Na2MnF6 [P-31m], antiferromagnetic order between adjacent (10-10) planes; LDA; calculated band gap: 2.25 eV
BaZnAsF [P4/nmm]; r2SCAN; calculated band gap: 0.59 eV